Computed values

Formula; Symmetry; Functional; Remark; Result
tetragonal Co2Pt3; I4/mmm, tetragonal; MEAM (force field); -; conventional cell volume (Z = 2) 138.2 Å³
trigonal TiMnCrO6; P312, trigonal; SevenNet-l3i5 (machine-learned potential); not the ground state; "conventional cell volume 90.14 Å³; number of atoms in the cell 9; volume per atom 10.02 Å³"
monoclinic Cs2Ni2PaS4; C2/m, monoclinic; r2SCAN; -; "conventional cell volume 430.4 Å³; number of atoms in the cell 18"
monoclinic La2FeCoGe4; Pm, monoclinic; PBEsol; -; conventional cell volume (8 atoms) 150.9 Å³
tetragonal MgBi2O6; P42/mnm, tetragonal; MACE-MPA-0+D3(BJ) (machine-learned potential); -; "conventional cell volume 235.0 Å³; number of atoms in the cell 18"
YScPd6; P4/mmm; r2SCAN; -; "conventional cell volume 131.4 Å³; number of formula units Z 1"
monoclinic ZrSi5Ge5C; Cm, monoclinic; revPBE; -; conventional cell volume (Z = 2) 504.2 Å³
AgMn2S4; Fd-3m; r2SCAN; -; "conventional cell volume 1063 Å³; number of formula units Z 8"